Calculations on V2CoRh (P4/mmm) with r2SCAN meta-GGA yield a nearest neighbours (V–Co) of 2.52 Å and a nearest neighbours (V–Rh) of 2.64 Å.
With r2SCAN meta-GGA, we obtain for BaGaBi2 (C2/c, no. 15) a shear modulus of 14 GPa and a Young's modulus of 37 GPa.
Calculations on NbW3 (P4/mmm, no. 123) with DFT-LDA yield a lowest optical phonon at the zone centre (negative if imaginary) of 149.9 cm⁻¹.
Calculations on Zn2MoO4(TeO3) (P2_1, no. 4) with r2SCAN meta-GGA yield an electronic permittivity of 3.82, an ionic permittivity of 6.46, a refractive index of 1.95, a birefringence of 0.071, a reflectance below the gap of 0.104 and an electronic polarisability of 18.0 Å³ per formula unit.
Calculations on Pb2PoS (R-3m, no. 166) with r2SCAN+rVV10 yield an electron density of states mass of 0.29 m_e, an effective density of conduction states at 300 K of 3.9e+18 per cm³, a distance to the next conduction band of 1.07 eV, a hole mass of 0.16 m_e, a hole density of states mass of 0.22 m_e and an effective density of valence states at 300 K of 2.6e+18 per cm³.
With r2SCAN shifted to the HSE06 gap, we obtain for NaLi3Mg4F12 (Im-3, no. 204) a refractive index at long wavelengths of 1.37, an electronic permittivity of 1.88, a refractive index at 589 nm of 1.38, a Abbe number of 120, an onset of direct absorption at 1 per μm of 9.72 eV and a calculated onset above band gap of 0.08 eV.
With DFT (PBEsol), we obtain for CaSrGaSi (Amm2, no. 38) (remark: without LO-TO splitting) a highest zone-center phonon of 281 cm-1.
Calculations on ThIr2Si2 (P4/nmm, no. 129) with r2SCAN meta-GGA (remark: metallic, and in good metals electrons carry most of the heat) yield an electronic thermal conductivity by Wiedemann Franz at 300 K of 13 W/(m K), a bulk over shear modulus of 2.22, a longitudinal sound speed of 5.03 km/s, a transverse sound speed of 2.67 km/s, a mean sound speed of 2.98 km/s, a Debye temperature of 343 K and a minimum lattice thermal conductivity of 0.86 W/(m K).
With r2SCAN meta-GGA, we obtain for SrMg2Ni9 (R-3m, no. 166) a magnetisation of 0.28 T and a spin polarisation at Fermi level of -53 %.
Calculations on WMnFeAl (F-43m, no. 216) with DFT-LDA yield a formation energy of -0.32 eV/atom.
With dielectric-dependent PBE0, we obtain for amorphous Nb2O5 on GaN (remark: a learned potential made the glass) a calculated insulator gap of 5.27 eV.
With r2SCAN+D3(BJ), we obtain for MgSc2S4 (R-3m, no. 166) a formation energy of -1.85 eV/atom.
With r2SCAN+U, we obtain for Sr12Mn6O23 (P-1, no. 2) an elastic constant (C24) of 6.7 GPa, an elastic constant (C25) of -0.9 GPa, an elastic constant (C26) of 1.7 GPa, an elastic constant (C34) of -0.5 GPa, an elastic constant (C35) of -2.0 GPa and an elastic constant (C36) of 0.3 GPa.
Calculations on the neutral v_Al defect (next to 12 Al) in TiAl6 (C2/m, no. 12) (cell size N_atoms = 56) with DFT (PBEsol) yield a density of states within about 0.4 eV of the Fermi level of 0.641 states/eV per atom.
In experiments on Cu2FeGeSe4 (I-42m), the density is 5.47 g/cm³ (tetragonal, calculated from X-ray cell). With r2SCAN meta-GGA, we obtain for Cu2FeGeSe4 (I-42m, no. 121) a density of 5.48 g/cm³, an energy above competing phases of 13 meV/atom and a cohesive energy of 3.63 eV/atom.
Calculations on a (0001) slab of Co2Ni3 (R-3m, no. 166) (thickness t = 10.0 Å) with PBEsol+DMFT yield a largest lasting moment of a d shell in the paramagnet of 1.027 μB, a largest instantaneous moment of a d shell of 1.675 μB and a mass enhancement of the quasiparticles of 2.682.
With r2SCAN+rVV10, we obtain for RaFe2Se4 (I4/m, no. 87) (at a temperature of 300 K) a cubic forces at classical thermal displacements percent of harmonic of 20, a four phonon percent of heat carrying phonons scattering of 19 and a tunnelling percent of conductivity of 6.
With r2SCAN meta-GGA, we obtain for the 121Sb Mössbauer spectrum of GdSb3O9 (P2_1/m, no. 11) a mean isomer shift against InSb of 8.37 mm/s.
With r2SCAN meta-GGA, we obtain for MgHfNiCu (F-43m, no. 216) a bulk modulus of 126 GPa.
With r2SCAN+U, we obtain for FeAl(BO3)2 (R-3, no. 148) (at a temperature of 600 K) a cubic forces at classical thermal displacements percent of harmonic of 17, a four phonon percent of heat carrying phonons scattering of 7 and a tunnelling percent of conductivity of 6.
Calculations on C49 ZrSi2 (partner: Al(111), face: (0 0 1)) with r2SCAN meta-GGA yield a work of adhesion to Al(111) by r2SCAN of 1.70 J/m², a wetting ratio with Al(111) by r2SCAN of 0.90 and an energy of the interface with Al(111) by r2SCAN of 0.79 J/m².
With DD-r2SCANH, we obtain for MgThIBr5 (Cm, no. 8) a calculated band gap of 5.47 eV.
With r2SCAN meta-GGA, we obtain for BaRu2Ga3 (Cmcm, no. 63) a shear modulus of 32.9 GPa, a Young's modulus of 88.7 GPa, a Poisson ratio of 0.35, a density of 7.72 g/cm³, a hydrostatic bulk modulus of 93.3 GPa and a universal anisotropy index of 2.2.
Calculations on U2W (I4/mmm, no. 139) with PET-MAD-S 1.6 (machine-learned potential) yield a volume of 18.5 Å³/atom.
With r2SCAN meta-GGA, we obtain for ScAg3As2O7N (Cm, no. 8) (two solute atoms near each other) (remark: doubtful: the reference from which the result counts may be unsound) an interaction energy of the pair (negative for attraction) of -0.556 eV.
Calculations on the Sb_Hf defect in Hf3Zn3N (Fd-3m, no. 227) (1/12 substitution) with r2SCAN meta-GGA yield a density of states within about 0.4 eV of the Fermi level of 0.478 states/eV per atom.
With r2SCAN meta-GGA, we obtain for KNaAl2O(AsO4)2 (Pnma, no. 62) (at a temperature of 300 K) a lattice thermal conductivity (a) of 0.90 W/(m K) and a lattice thermal conductivity (b) of 1.6 W/(m K).
Calculations on BaB2Se6 (Cmce, no. 64) with r2SCAN meta-GGA yield a nearest neighbours (B–Se) of 2.04 Å and a nearest neighbours (Ba–Se) of 3.41 Å.
With r2SCAN+rVV10, we obtain for P6_3/mmc trititanium aluminide (10-10)/Pnma dicobalt silicide (001) a work of separation of 4.37 J/m², a shortest distance across of 2.31 Å and a contact potential of -0.62 eV.
With r2SCAN + SOC, we obtain for CaAs2 (P2_1/m, no. 11) (remark: The undoped crystal's own electrons and holes change the coefficient by 10 μV/K or more up to 10¹⁹ per cm³ at 300 K, up to 10¹⁹ at 600 K and up to 10²⁰ at 900 K, and the second set's often at heavier doping and lower temperature too. Those values, of which some even have their sign reversed, hang on the overlap, and on giving electrons and holes the same relaxation time. r2SCAN can close a real gap) a undoped Seebeck coefficient (third, 600 K) of -84 μV/K and a undoped Seebeck coefficient (third, 900 K) of -52 μV/K.
With r2SCAN meta-GGA, we obtain for PbZrSiO5 (C2/c, no. 15) a formation energy of -2.85 eV/atom.
Calculations on the N_O defect in NaLi3SiO4 (I4_1/a, no. 88) (Wyck. 16f, x/a = 0.05, y/b = 0.42, z/c = 0.7) with DD-RSH-CAM yield a transition level above valence band (+1/0) of 3.58 eV, a transition level below conduction band (+1/0) of 5.65 eV, a transition level above valence band (0/-1) of 5.27 eV and a transition level below conduction band (0/-1) of 3.96 eV.